First-principles data

crystal & space group & theory & result \\
\hline
MnIr$_2$Ga$_4$ & R-3m & r2SCAN & unit cell volume (hexagonal axes, Z = 3) 317.9 Å³ \\
Pd$_2$CuIn & P4/mmm & LDA & unit cell volume 58.24 Å³; number of atoms in the cell 4 \\